Calculated properties

We ran Meep, on r2SCAN on Mg2Ga in P-62c and found that its wire-grid extinction ratio at 365 nm is 28.7 dB and its wire-grid transmittance at 365 nm is 81 %.
We ran Meep, on r2SCAN on hcp thulium and found that its wire-grid extinction ratio at 365 nm is 25.3 dB and its wire-grid transmittance at 365 nm is 68 %.
We ran Meep, on r2SCAN on Sc5Se5S in C2/m and found that its wire-grid extinction ratio at 365 nm is 16.4 dB and its wire-grid transmittance at 365 nm is 72 %.
We ran Meep, on r2SCAN on LaFeSi in P4/nmm (gap: HSE06, wavelength: 365, period: 100, width: 30, height: 150) and found that its wire-grid extinction ratio at 365 nm is 32.9 dB and its wire-grid transmittance at 365 nm is 64 %.